First-principles data

Q: What does r²SCAN give for half-Heusler titanium cobalt antimonide?
A: The calculated density is 7.57 g/cm^3, the formation energy with respect to competing phases is -280 meV per atom and the atomization energy per atom is 4.64 eV atom⁻¹.

Task: estimate the r2SCAN+rVV10 result for In4As3P (P-43m).
Answer: calculated density 5.41 g/cm^3, formation energy with respect to competing phases 3 meV per atom and atomization energy per atom 3.26 eV atom⁻¹

Q: What does r2SCAN+rVV10 give for a-Si0.85B0.15O1.06N0.57 (remark: a learned potential made the glass)?
A: The mass density (ρ) is 2.539 g/cm^3, the Young's modulus (Y) is 123 GPa, the mean cation coordination number is 3.85, the average bond distance is 1.642 Å and the per-atom formation energy is -2.16 eV atom⁻¹.

Task: estimate the r2SCAN+rVV10 result for a-Se92Ga8 (remark: a learned potential made the glass).
Answer: mass density (ρ) 4.280 g/cm^3, Young's modulus (Y) 14.394 GPa, mean number of nearest neighbours 2.210, average bond distance 2.375 Å and per-atom formation energy -0.034 eV atom⁻¹

Q: What does r²SCAN give for SrSiF6·2H2O (C2/m, no. 12)?
A: The calculated density is 3.13 g/cm^3, the formation energy with respect to competing phases is 38 meV per atom and the atomization energy per atom is 4.48 eV atom⁻¹.
Experimentally, SrSiF6(H2O)2 (P21/c) has a density of 2.99 g/cm³ (291 K).

Task: estimate the r²SCAN result for Cs2RbWBr6 (Fm-3m).
Answer: calculated density 4.410 g/cm^3, average nearest-neighbor distance 2.929 Å, a 11.52 Å and mean distance between the Br site and its first-shell neighbors 2.561 Å

Task: estimate the r2SCAN+U result for LiMgFeO3 (Imm2).
Answer: calculated density 4.13 g/cm^3 and formation energy with respect to competing phases 8 meV per atom

Task: estimate the r²SCAN result for Ca2CoPt3 (R-3m, no. 166) (remark: not the ground state).
Answer: calculated density 11.14 g/cm^3, average nearest-neighbor distance 2.743 Å, a 5.489 Å, lattice constant c 12.41 Å and average of the 6 shortest interatomic distances from the Co site 2.605 Å

Q: What does r²SCAN give for PuCoAl (Amm2)?
A: The calculated density is 10.5 g/cm^3.

Q: What does r²SCAN give for Cr23C6 (Fm-3m, no. 225)?
A: The calculated density is 6.85 g/cm^3, the formation energy with respect to competing phases is 95 meV per atom, the atomization energy per atom is 4.25 eV atom⁻¹ and the N(E_F) is 0.51 per eV per atom.
In the lab, it shows a density of 6.75 g/cm³ (complex fcc) and a cohesive energy of 5.02 eV per atom (cubic, atomization energy from thermochemical data at 298 K).

Q: What does r2SCAN+rVV10 give for amorphous Ta50La35Hf15 oxide (remark: a learned potential made the glass)?
A: The mass density (ρ) is 7.599 g/cm^3, the Young's modulus (Y) is 104.026 GPa, the mean cation coordination number is 6.495, the average bond distance is 2.219 Å and the per-atom formation energy is -3.426 eV atom⁻¹.

Task: estimate the r²SCAN result for In2Al4PSb5 (P3m1, no. 156).
Answer: calculated density 4.551 g/cm^3, average nearest-neighbor distance 2.654 Å, a 4.360 Å, lattice constant c 21.66 Å and average of the 4 shortest interatomic distances from the Al site 2.658 Å

Task: estimate the r²SCAN result for UFeAs2 (P4/nmm, no. 129).
Answer: calculated density 9.78 g/cm^3

Q: What does r2SCAN+rVV10 give for a-HfO2-Lu2O3 (molar ratio 84.4:15.6) (remark: a learned potential made the glass)?
A: The mass density (ρ) is 9.27 g/cm^3.

Task: estimate the r2SCAN+rVV10 result for amorphous Si86Zr14 oxynitride with 55% N (remark: a learned potential made the glass).
Answer: mass density (ρ) 3.218 g/cm^3, Young's modulus (Y) 166.507 GPa, mean cation coordination number 4.226, average bond distance 1.784 Å and per-atom formation energy -1.917 eV atom⁻¹

Task: estimate the r²SCAN result for SrCuPdF6 (P312, no. 149).
Answer: calculated density 4.57 g/cm^3

Task: estimate the r²SCAN result for MnPt4Zn3 (I4/mmm, no. 139).
Answer: calculated density 14.94 g/cm^3, formation energy with respect to competing phases 3 meV per atom, atomization energy per atom 4.46 eV atom⁻¹ and N(E_F) 0.21 per eV per atom

Q: What does r²SCAN give for skutterudite rhodium triantimonide?
A: The calculated density is 7.71 g/cm^3, the formation energy with respect to competing phases is -65 meV per atom, the atomization energy per atom is 3.71 eV atom⁻¹ and the N(E_F) is 0.003 per eV per atom.
As measured, it has a density of 7.9 g/cm³ (skutterudite, 298 K, X-ray density).

Q: What does r2SCAN+rVV10 give for K6MgI8 (Fm-3m)?
A: The calculated density is 3.19 g/cm^3, the formation energy with respect to competing phases is 23 meV per atom and the atomization energy per atom is 2.84 eV atom⁻¹.

Q: What does r²SCAN give for CoN (F-43m) (-1.5% uniaxial strain along [110])?
A: The calculated density is 6.493 g/cm^3, the average nearest-neighbor distance is 1.818 Å, the shortest center-to-vertex distance in the N coordination polyhedron is 1.818 Å, the maximum first-shell bond length around nitrogen is 1.828 Å and the mean strain normal to the load axis is 0.606 %.

Task: estimate the PBEsol result for BaVP2 (P4/nmm, no. 129).
Answer: calculated density 4.546 g/cm^3, average nearest-neighbor distance 2.492 Å, a 4.563 Å, lattice constant c 8.780 Å and average of the 5 shortest interatomic distances from the V site 2.342 Å

Task: estimate the r²SCAN result for Ca4HfAs4 (R-3m, no. 166).
Answer: calculated density 4.49 g/cm^3, formation energy with respect to competing phases 205 meV per atom and atomization energy per atom 4.07 eV atom⁻¹

Q: What does rVV10 give for Ni2Ga2Se5 (P-3m1, no. 164)?
A: The calculated density is 5.546 g/cm^3, the average nearest-neighbor distance is 2.470 Å, the a is 3.796 Å, the lattice constant c is 15.64 Å and the average of the 6 shortest interatomic distances from the Ni site is 2.551 Å.

Task: estimate the r2SCAN+rVV10 result for a-Al0.83Sc0.17O1.13N0.25 (remark: a learned potential made the glass).
Answer: mass density (ρ) 3.217 g/cm^3, Young's modulus (Y) 161.472 GPa, mean cation coordination number 4.627, average bond distance 1.887 Å and per-atom formation energy -2.941 eV atom⁻¹